First-principles data

Calculations on CrFe2Ir3 (Cmmm) with r2SCAN yield a field gradient Vzz (Cr) of -1.42 ×10²¹ V/m², a field gradient's asymmetry (Cr) of 0.21, a quadrupole coupling size (Cr) of 5.16 MHz and a highest NQR line (Cr) of 2.60 MHz.